Calculations on CoMoTi4 [#65] with DFT-r2SCAN yield a shortest Ti–Mo bond length of 2.63 Å and a shortest Ti–Co bond length of 2.64 Å.